First-principles data

Formula, Space group, Method, Spacing between the uppermost valence band and the next one of like spin [eV]
RbFeF4, Pmmn, r2SCAN+U, 0.00
YMnPaO6, P312, r2SCAN+U, 0.44
tetragonal NaNpW2O8, "I-4, no. 82", r²SCAN, 0.00
monoclinic Ba2V(BO3)2, "C2/m, no. 12", r2SCAN+U, 0.05